First-principles data

r2SCAN gives AuCu3-type ScIn3 in Pm-3m a CIELAB lightness of 87, a color coordinate a* of -1, a CIELAB b* of 8 and a CIELAB chroma of 8.
r2SCAN predicts that HfTi3Mn2 in P4/mmm has a modulus of rigidity of 39.3 GPa, an elastic modulus of 101 GPa, a Poisson's ratio σ of 0.28, a mass per unit volume of 7.31 g/cm³, a B of 75.4 GPa and a universal anisotropy of 0.87.